FeGa2HfMn (I-4m2) by DFT-r2SCAN → cell volume (10 atoms) 154.4 Å³, volume per atom 15.44 Å³
InGa3Se6 (Pc) by r²SCAN+rVV10 → cell volume 2050 Å³, number of atoms in the cell 80, volume per atom 25.63 Å³
LiAlO2 (R3m) by DFT-r2SCAN → cell volume (hexagonal axes, Z = 3) 106.5 Å³
Mn3Nb2Zn (P6_3/mmc) by DFT-r2SCAN → cell volume (Z = 2) 178.1 Å³
Li4MgNi3O8 (P2/c) by r²SCAN+U → cell volume 267.2 Å³, number of atoms in the cell 32
Al2Ba8Si35Zn9 (R3) by DFT-r2SCAN → cell volume (hexagonal axes) 3473 Å³, number of formula units Z 3
HLaRhSi (P4/nmm) by DFT-r2SCAN → cell volume 135.1 Å³, number of formula units Z 2, volume per atom 16.89 Å³
BPH (P-3m1) by DFT-r2SCAN → cell volume (Z = 2) 71.16 Å³